Computed values

PET-OMat-S (machine-learned potential) run on Ga2Al2N3Sb (P3m1), under an applied pressure of 5 GPa finished: lowest optical phonon frequency at Γ (imaginary shown as negative) = 24.16 cm^-1
r²SCAN+rVV10 run on Ag2SbTe2 (P-1) finished: V/N = 28.1 Å^3/atom
AM05 run on ZrPd2Sb (P6_3/mmc) finished: DOS within ~0.2 eV of E_F = 0.627 states/eV per atom
SevenNet-0 (machine-learned potential) run on MoNi3Ge2Si2 (Amm2) finished: formation energy per atom = -0.33 eV per atom
r²SCAN+U run on CsBa2Ti2F11 (I-4m2) finished: energy offset ΔE to the next same-spin valence band = 0.00 eV
r2SCAN run on Ba3Lu2O5Te (P4/mmm) finished: VB1–VB2 splitting = 0.00 eV
r²SCAN with spin–orbit coupling run on InS (Pnnm) finished: thermoelectric power of the undoped crystal at 900 K with density-of-states scattering = -621 μV/K
r2SCAN run on Ti2Pt (I4/mmm) finished: formation energy per atom = -0.76 eV per atom